First-principles data

Within PET-OMat-S (machine-learned potential), Si [P63/mmc, No. 194] is found to have a unit-cell volume (4 atoms) of 58.11 Å³ and a volume per atom of 14.53 Å³.
Sr2Zn4AlInSi2 [C2] was studied in MACE-MPA-0 (machine-learned potential), where its unit cell volume equals 418.3 Å³ and its number of formula units Z equals 2.
Within DFT (r2SCAN), wurtzite CdTe [P63mc, No. 186] is found to have a conventional cell volume of 141.1 Å³, a number of formula units Z of 2 and a volume per atom of 35.28 Å³.
InSiI5 [C2/c, No. 15] was studied in r2SCAN+rVV10, where its cell volume (Z = 8) equals 2346 Å³.
Within PET-MAD-S 1.6 (machine-learned potential), KC2N2I [C2/m] is found to have a unit cell volume of 304.6 Å³ and a number of atoms in the cell of 12.
Within r2SCAN+U, TaNiSr4O8 [Imma, No. 74] is found to have a unit cell volume (56 atoms) of 775.6 Å³.
Within DFT (PBEsol), HfY2N3 [I4/mmm, No. 139] is found to have a volume of the conventional unit cell of 158.2 Å³ and a number of formula units Z of 2.
Within DFT (r2SCAN), Ca2Pd3Sn [R-3m] is found to have a volume of the conventional unit cell (hexagonal axes) of 364.9 Å³ and a number of formula units Z of 3.
Within r2SCAN+U, TlNpMoO6 [P-31c] is found to have a unit cell volume of 312.3 Å³, a number of formula units Z of 2 and a volume per atom of 17.35 Å³.
Within EAM (force field), Al9Ta2Ti [Fmmm, No. 69] is found to have a volume of the conventional unit cell of 831.7 Å³ and a number of formula units Z of 4.
TlNaS [P3m1, No. 156] was studied in DFT (r2SCAN), where its volume of the unit cell equals 81.74 Å³, its number of formula units Z equals 1 and its volume per atom equals 27.25 Å³.
In2Ta3C2 [P-3m1, No. 164] was studied in DFT (r2SCAN), where its unit-cell volume (Z = 1) equals 109.0 Å³.
Within PET-OMAD-S (machine-learned potential), RbO [P63/mmc, No. 194] is found to have a unit cell volume of 163.8 Å³, a number of atoms in the cell of 8 and a volume per atom of 20.47 Å³.
AuBa [P63/mmc, No. 194] was studied in optB88-vdW, where its cell volume (Z = 4) equals 315.6 Å³.
Within DFT (PBE), TiHfGe2 [R-3m, No. 166] is found to have a volume of the conventional unit cell (hexagonal axes) of 225.2 Å³, a number of formula units Z of 3 and a volume per atom of 18.77 Å³.
PbAc2Th2O6 [I4/mmm] was studied in DFT (PBEsol), where its unit cell volume (Z = 2) equals 423.5 Å³.
rhombohedral alite (Ca3SiO5) was studied in DFT (PBEsol), where its cell volume V (hexagonal axes, 81 atoms) equals 1091 Å³.
Sc3Lu3Se4S4 [P-1, No. 2] was studied in DFT (r2SCAN), where its volume of the conventional unit cell (14 atoms) equals 316.7 Å³.
Al4PtSi [P4/mmm, No. 123] was studied in DFT (PBEsol), where its volume of the conventional unit cell equals 104.0 Å³, its number of atoms in the cell equals 6 and its volume per atom equals 17.34 Å³.
Within DFT (r2SCAN), MoO3 [P4/nmm, No. 129] is found to have a volume of the conventional unit cell (8 atoms) of 113.5 Å³.
Within PET-OMat-S (machine-learned potential), Pb4HgSe5 [I4/mmm] is found to have a unit cell volume of 580.2 Å³, a number of atoms in the cell of 20 and a volume per atom of 29.01 Å³.
Within PET-OMat-S (machine-learned potential), SnSc2Se [R-3m, No. 166] is found to have a cell volume (hexagonal axes) of 271.5 Å³ and a number of atoms in the cell of 12.
Within r2SCAN+rVV10, In2Hg3Se6 [R3, No. 146] is found to have a volume of the conventional unit cell (hexagonal axes, Z = 3) of 951.7 Å³.
BiSAt [P21/m, No. 11] was studied in hybrid DFT (HSE06), where its conventional cell volume equals 239.9 Å³ and its number of atoms in the cell equals 6.